DFT results

According to r2SCAN+rVV10 with HSE06 band edges, a tin-for-indium substitution in InGaS$_3$ (Cmc2$_1$, no. 36) (in the growth limit that most favours this defect) has a formation energy ΔE$_f$ with the Fermi level at the center of the bandgap of 0.13 eV.
At the r2SCAN with HSE06 band edges level, a fluorine-for-selenium substitution in TlPt$_2$Se$_3$ (P-3m1, no. 164) (in the growth limit that most favours this defect) shows a formation energy ΔE$_f$ with the Fermi level at the center of the bandgap of 1.56 eV.
At the r2SCAN with HSE06 band edges level, interstitial hydrogen in dolomite-type BaTi(BO$_3$)$_2$ (in the growth limit that most favours this defect) (remark: The perfect crystal gains by a distortion that a defect or a carrier set off in another calculation, so it is probably unstable at 0 K, and these numbers are for the undistorted form) shows a formation energy ΔE$_f$ with the Fermi level at the center of the bandgap of 0.34 eV.
According to r2SCAN with HSE06 band edges, an antimony-for-selenium substitution in CoPSe (Pbca, no. 61) (in the growth limit that most favours this defect) (remark: further charges may be stable) has a formation energy ΔE$_f$ with the Fermi level at the center of the bandgap of 0.94 eV.
At the r2SCAN+rVV10 with HSE06 band edges level, a thulium-for-bismuth substitution in TlBiTe$_2$ (R-3m, no. 166) (in the growth limit that most favours this defect) shows a formation energy ΔE$_f$ with the Fermi level at the center of the bandgap of 0.01 eV.
According to r2SCAN with HSE06 band edges, a vacant oxygen site in BaSb$_2$B$_2$O$_7$ (R32, no. 155) (Wyckoff position 3b at (0, 0, 0.5), most favourable chemical potential limit for the defect) (remark: further charges may be stable) has a formation energy ΔE$_f$ with the Fermi level at the center of the bandgap of 0.23 eV.
At the r2SCAN with HSE06 band edges level, an erbium-for-tantalum substitution in B-Ta$_2$O$_5$ (in the growth limit that most favours this defect) (remark: further charges may be stable) shows a formation energy ΔE$_f$ with the Fermi level at the center of the bandgap of 1.90 eV.
At the r2SCAN+rVV10 with HSE06 band edges level, an antimony-for-selenium substitution in ZrSe$_3$ (P2$_1$/m, no. 11) (site 2e, (x, y, z) = (0.61, 0.25, 0.83), μ limit with the lowest defect E$_{form}$) shows a formation energy ΔE$_f$ with the Fermi level at the center of the bandgap of 1.60 eV.